First-principles data

When Ta$_2$NbMoSe$_8$ (tantalum niobium molybdenum selenide) (space group P3m1) is calculated with PBE+D3(BJ), the unit-cell volume (Z = 1) is 250.7 Å³.